Calculated properties

V<sub>3</sub>O<sub>5</sub> (space group Cc) (element: V) was studied in PBEsol+U+V (U and V by linear response), where its maximum local magnetic moment (PBEsol+U+V) equals 1.52 Bohr magnetons.